Calculated properties

crystal; space group; system; method; result
Cu2NpS5Sr2; C2/m; -; r²SCAN; "3d orbital population per Cu atom (occupied states) 9.7; Cu 3d-band center vs. VBM (occupied states) -2.05 eV; 6d orbital population per Np atom (occupied states) 2.4; 5f orbital population per Np atom (occupied states) 4.0; Np 5f-band center vs. VBM (occupied states) -1.04 eV; 3p orbital population per S atom (occupied states) 4.9"
CuLiO4Sr2; P4/mmm; cell parameters taken from LiSr2AgO4; B3PW91; calculated minimum direct band gap 2.450 eV